First-principles data

According to PBEsol, chalcopyrite CdSnAs₂ (under biaxial strain of -1.5% in the (110) plane) has a lattice strain Δd/d0 of the (110) planes of 1.236 %.